Simulation summary

LDA predicts that Co2NiCu in R3m (remark: other calculations of this phase find no net moment) has a magnetic moment per formula unit of 3.63 μB. r2SCAN+D4 gives PtBi6Te2 in P-3m1, No. 164 a magnetic moment per formula unit of 0.00 μB. r2SCAN predicts that Na17Ba14CaN6 in P-1, No. 2 has a magnetic moment per formula unit of 1.30 μB. HSE06 gives GaAlI4 in Pnna, No. 52 a magnetic moment per formula unit of 0.00 μB. r2SCAN gives RbBC8 in P-62m a magnetic moment per formula unit of 0.00 μB. r2SCANh gives Sr4Hf3O10 in Cmce a magnetic moment per formula unit of 0.00 μB. r2SCAN gives Lu12Ta3ReO28 in C2, No. 5 (remark: the magnetic order is undecided) a magnetic moment per formula unit of 2.00 μB. LDA predicts that V2Ti2O7 in C2/m, No. 12 (remark: other calculations of this phase find no net moment) has a magnetic moment per formula unit of 4.00 μB.